When ThZrSe2S2 [P21/m, No. 11] is calculated with r²SCAN+rVV10, the volume of the conventional unit cell is 314.5 Å³ and the number of atoms in the cell is 12.

We ran r2SCAN meta-GGA on Ra3Pb(SO4)4 [Pm, No. 6] and found that its unit cell volume (24 atoms) is 357.8 Å³.

We ran PET-OMat-S (machine-learned potential) on V2Te3 [R-3] and found that its unit cell volume (hexagonal axes, Z = 6) is 751.4 Å³ and its volume per atom is 25.05 Å³.

When chalcopyrite zinc silicon diphosphide [I-42d, No. 122] is calculated with HSE06 hybrid DFT, the volume of the unit cell is 305.5 Å³ and the number of formula units Z is 4.

When NaBaHfBiO6 [F-43m] is calculated with DFT (PBE) (remark: doubtful), the unit cell volume is 587.3 Å³ and the number of atoms in the cell is 40.

When Ge2SbAsTe5 [P3m1, No. 156] is calculated with rev-vdW-DF2, the unit cell volume is 258.6 Å³ and the number of atoms in the cell is 9.

When hafnium oxyphosphate [Cmce, No. 64] is calculated with r2SCAN meta-GGA, the unit-cell volume (Z = 4) is 679.1 Å³.

We ran r²SCAN+rVV10 on Ga7P2N4Sb [R3m, No. 160] and found that its unit cell volume (hexagonal axes) is 670.5 Å³ and its number of atoms in the cell is 42.

We ran DFT (PBEsol) on PdAu2 [Cmcm] and found that its unit-cell volume is 193.2 Å³ and its number of atoms in the cell is 12.

When MgPb3O4 [I4mm] is calculated with rev-vdW-DF2, the unit cell volume is 311.6 Å³ and the number of atoms in the cell is 16.

When In3GaAl3As7 [R3m, No. 160] is calculated with DFT (PBEsol), the volume of the unit cell (hexagonal axes) is 1051 Å³ and the number of formula units Z is 3.

We ran r²SCANh on Mg4Hg3PbSi8P16 [I-4, No. 82] and found that its unit cell volume is 1364 Å³ and its number of formula units Z is 2.

When In4GaScP6 [Pmm2] is calculated with PET-OMAD-S (machine-learned potential), the unit cell volume (Z = 1) is 294.1 Å³.

We ran vdW-DF-cx on SnBi2Se2Te2 [R3m, No. 160] and found that its cell volume (hexagonal axes, 21 atoms) is 662.2 Å³.

When La2Ni2Al [Immm, No. 71] is calculated with r2SCAN meta-GGA, the unit-cell volume (10 atoms) is 208.5 Å³.

When Ba2SrAs2O8 [R-3m, No. 166] is calculated with r2SCAN meta-GGA, the unit-cell volume (hexagonal axes, 39 atoms) is 596.5 Å³.

We ran r2SCAN meta-GGA on pyrochlore Er2V2O7 and found that its volume of the conventional unit cell is 978.6 Å³ and its number of formula units Z is 8.

We ran r2SCAN meta-GGA on Mg4TeSe2S [I-42m, No. 121] and found that its unit cell volume is 431.8 Å³, its number of formula units Z is 2 and its volume per atom is 26.99 Å³.

We ran DFT (PBEsol) on W2TiSi2C5 [P3m1, No. 156] and found that its conventional cell volume is 118.1 Å³, its number of atoms in the cell is 10 and its volume per atom is 11.81 Å³.

We ran DFT (PBEsol) on copper(II) hexafluorozirconate [P-3, No. 147] and found that its unit cell volume is 360.9 Å³ and its number of atoms in the cell is 24.

When Y3SnAs4 [Pm-3m, No. 221] is calculated with r2SCAN meta-GGA, the unit-cell volume (8 atoms) is 198.5 Å³ and the volume per atom is 24.81 Å³.

We ran CHGNet 0.3.0 (machine-learned potential) on layered perovskite K2La2Ti3O10 and found that its volume of the conventional unit cell is 459.5 Å³ and its number of atoms in the cell is 34.

We ran HSE06 hybrid DFT on SrPd2P4 [I4/mmm] and found that its cell volume (Z = 2) is 270.2 Å³.

We ran DFT (PBEsol) on HfNbCN [P21/m, No. 11] and found that its unit cell volume is 90.42 Å³ and its number of formula units Z is 2.